First-principles data

Y4SnTe3 [I4/mmm] was studied in r²SCAN+rVV10, where its theoretical bandgap energy equals 0.00 eV.
SrWON$_{2}$ [Cc] was studied in HSE06, where its theoretical bandgap energy equals 1.66 eV.